Computed values

BaIn2Te4 (Cccm) by r2SCAN meta-GGA => unit cell volume (Z = 4) 1093 Å³
Y2Au2Te (P-6m2) by DFT-LDA => unit cell volume 125.3 Å³, number of atoms in the cell 5, volume per atom 25.06 Å³
YBi12O20 (I23) by r2SCAN meta-GGA => unit cell volume 1065 Å³, number of atoms in the cell 66
HfZrO4 (I41/a) by SevenNet-0 (machine-learned potential) => unit cell volume (24 atoms) 276.6 Å³
NaMgZn2InS5 (P21/m) by r2SCAN meta-GGA => unit cell volume (20 atoms) 397.8 Å³
K2S5 (potassium pentasulfide) (P212121) by r2SCAN+rVV10 => unit cell volume 711.5 Å³, number of formula units Z 4
β-quartz germanium dioxide by GGA-PBE => unit cell volume (Z = 3) 151.5 Å³
CaPd5AlGa (Cmcm) by PET-OMAD-S (machine-learned potential) => unit cell volume (32 atoms) 493.4 Å³